Calculated properties

CaV2O6 (calcium metavanadate) in C2/m
functional: PET-MAD-S 1.6+D3(BJ) (machine-learned potential)
unit cell volume: 246.5 Å³
number of atoms in the cell: 18

Cu3Tl2Sn in P6/mmm
functional: DFT (r2SCAN)
volume of the conventional unit cell (Z = 1): 119.2 Å³

Na2LuBiS4 in P2/m
functional: r²SCAN+rVV10
volume of the unit cell: 179.2 Å³
number of formula units Z: 1

Hg3ZnS4 in I-42m
functional: DFT (r2SCAN)
volume of the conventional unit cell: 387.4 Å³
number of formula units Z: 2

ZnYInGeN4 in C2
functional: PET-MAD-S 1.6 (machine-learned potential)
volume of the unit cell (16 atoms): 224.0 Å³

Zr6AgGa in Pm-3
functional: DFT (r2SCAN)
unit cell volume (Z = 1): 167.8 Å³

Tb2Ir2Ga in C2/c
functional: DFT (r2SCAN)
unit cell volume (20 atoms): 405.4 Å³

Ca3In2Al in P4/mmm
functional: BEEF-vdW
unit cell volume: 169.9 Å³
number of formula units Z: 1

PtNiCu2Al4 in Pmm2
functional: MACE-MPA-0 (machine-learned potential)
remark: doubtful: it relaxed to a cell whose proportions differ from the given one's by over 8%
volume of the conventional unit cell: 106.9 Å³
number of atoms in the cell: 8

chalcopyrite CdSnSb2
functional: DFT-PBEsol
volume of the conventional unit cell (16 atoms): 547.8 Å³

Ba4IrS6 in R-3c
functional: DFT (r2SCAN)
cell volume (hexagonal axes): 1794 Å³
number of formula units Z: 6

SrCu2O2 in I41/amd
functional: DFT (r2SCAN)
unit-cell volume: 292.0 Å³
number of formula units Z: 4

MgZn2Se3 in Cmc21
functional: SevenNet-l3i5 (machine-learned potential)
cell volume V (Z = 4): 596.0 Å³

trogtalite (cobalt diselenide)
functional: PBE+D3
unit cell volume (Z = 4): 192.2 Å³
volume per atom: 16.02 Å³

NaP2BiSe6 in P21
functional: PET-OMat-S (machine-learned potential)
conventional cell volume (20 atoms): 538.5 Å³

ordered GeS0.8Te0.2 in C2/m
functional: DFT-PBEsol
conventional cell volume: 408.1 Å³
number of atoms in the cell: 20

geikielite (MgTiO3) in R-3
functional: PET-OMat-S (machine-learned potential)
cell volume (hexagonal axes, 30 atoms): 316.5 Å³

ZnGa2STe3 in P1
functional: DFT-PBEsol
unit cell volume: 191.4 Å³
number of atoms in the cell: 7
volume per atom: 27.35 Å³

Fe2MoO6 in Cmc21
functional: hybrid DFT (HSE06)
cell volume V (36 atoms): 536.0 Å³
volume per atom: 14.89 Å³

HfCoSi in Pnma
functional: DFT (r2SCAN)
cell volume: 172.0 Å³
number of atoms in the cell: 12

Ta4BeB3 in Pmm2
functional: DFT (r2SCAN)
volume of the conventional unit cell (8 atoms): 92.64 Å³

CsHg2GaTe4 in I222
functional: hybrid DFT (HSE06)
cell volume V (16 atoms): 657.0 Å³

rock-salt terbium mononitride
functional: PBE+D3
conventional cell volume: 118.3 Å³
number of atoms in the cell: 8
volume per atom: 14.79 Å³

SrCaBi2O6 in R3
functional: revPBE0
unit cell volume (hexagonal axes, 30 atoms): 466.3 Å³
volume per atom: 15.54 Å³

PbSb2SnO6 in R3
functional: DFT-PBEsol
unit-cell volume (hexagonal axes): 560.6 Å³
number of atoms in the cell: 30

RbAg2VS4 in Ama2
functional: r²SCAN+rVV10
volume of the unit cell (Z = 4): 812.5 Å³

Sc3Fe2Co6Ni in R-3m
functional: PET-OMat-S (machine-learned potential)
unit cell volume (hexagonal axes): 480.1 Å³
number of atoms in the cell: 36

SrHOCl in P3m1
functional: SevenNet-l3i5 (machine-learned potential)
conventional cell volume: 77.09 Å³
number of formula units Z: 1

CClP in I4mm
functional: MACE-MPA-0+D3(BJ) (machine-learned potential)
unit cell volume: 209.9 Å³
number of atoms in the cell: 6

tetragonal WSi2 in I4/mmm
functional: SCAN
cell volume: 79.80 Å³
number of formula units Z: 2

C3H5NS2 in P-1
functional: MACE-MPA-0+D3(BJ) (machine-learned potential)
unit cell volume (22 atoms): 252.0 Å³

Hf3Ni2Si3Ge in Cm
functional: hybrid DFT (HSE06)
conventional cell volume: 273.0 Å³
number of formula units Z: 2